Simulation summary

CaLaAgTeSe2 [No. 63] by r2SCAN+rVV10 -> mean electron effective mass 0.91 electron masses
Mg3S2Se [No. 115] by GLLB-SC -> mean electron effective mass 0.28 electron masses
(NO2)RhF6 [P2/m] by r2SCAN+rVV10 -> mean electron effective mass 21.00 electron masses
SrBi2O4 [No. 12], -3% biaxial strain in the (100) plane, other dimensions held by r2SCAN+D3(BJ) -> mean electron effective mass 0.49 electron masses
(AsCl4)(AsF6) [P4/n] by r2SCAN+rVV10 -> mean electron effective mass 3.30 electron masses
Sr3CaO12 [C2], +3.6% shear strain between [010] and [001] by HSE06 -> mean electron effective mass 1.25 electron masses
Mg2Ge3O8 [No. 12] by WC -> mean electron effective mass 0.31 electron masses
ordered MgS0.25Te0.75 [No. 31] by SCAN+rVV10 -> mean electron effective mass 0.22 electron masses
CsPaTe2Cl [No. 11] by r2SCAN+rVV10 -> mean electron effective mass 28.00 electron masses
Ca2HgZnS4 [I-42m] by r2SCAN, without spin-orbit coupling, over all directions -> mean electron effective mass 0.27 electron masses
AuS [No. 12] by r2SCAN+rVV10 -> mean electron effective mass 0.38 electron masses
C7H5Br2NO2 [P-1], +3% uniaxial strain along [001], other dimensions held by r2SCAN+D3(BJ) (remark: doubtful) -> mean electron effective mass 6.00 electron masses
ordered Mg0.5Cd0.5Te [No. 38] by r2SCAN+rVV10 -> mean electron effective mass 0.20 electron masses
In2Al5As7 [I-4m2] by PBEsol -> mean electron effective mass 0.08 electron masses
Ag2TaNbO6 [P4/mmm] by r²SCAN -> mean electron effective mass 0.48 electron masses
Al3N2P [No. 36], on the lattice of Ga3N2P by SCAN+rVV10 (remark: doubtful) -> mean electron effective mass 0.40 electron masses
SrCo2(AsO4)2 [P-1] by r2SCAN+U -> mean electron effective mass 0.50 electron masses
CsNdZnTe3 [Cmcm] by r2SCAN+rVV10 -> mean electron effective mass 0.56 electron masses
Pb2EuAl3O8 [No. 224] by r²SCAN -> mean electron effective mass 37.00 electron masses
PNO [No. 9] by mTASK -> mean electron effective mass 1.12 electron masses
RbAlTi3O8 [No. 8] by r²SCAN -> mean electron effective mass 3.50 electron masses
K3Gd(C2O4)3·3H2O [No. 2] by r2SCAN+rVV10 -> mean electron effective mass 26.00 electron masses
La2Pu2O7 [No. 227] by r²SCAN -> mean electron effective mass 10.00 electron masses
BeCuAuSiSe4 [No. 82] by SCAN -> mean electron effective mass 0.11 electron masses